Calculated properties

Q: What does PBEsol give for the (10-10) surface plane of CmCl3 (P63/m, No. 176) (19.1 Å film)?
A: The average distance from each atom to its closest neighbor is 2.818 Å, the geometric slab thickness excluding atomic radii is 17.96 Å and the min. internuclear distance is 2.761 Å.

Task: estimate the HSE06 result for Ni2P2Sm (Fmmm, No. 69) (+1% biaxial strain in the (001) plane).
Answer: density of states within about 0.4 eV of the Fermi energy 0.314 states/eV per atom and maximum local spin moment 5.147 Bohr magnetons

Task: estimate the r²SCAN result for BaPt2GaGe (P4/nmm).
Answer: λ at the reflectance dip 420 nm and reflectance at the dip minimum 33 %

Q: What does r2SCAN+rVV10 give for the (20-3) surface plane of Br2I2Sn (C2/c, No. 15)?
A: The specific surface energy is 0.12 J/m^2.